PET-OMAD-S (machine-learned potential) run on rhombohedral GeSi5C5Sn (space group R3) finished: cell volume (hexagonal axes, Z = 3) = 453.7 Å³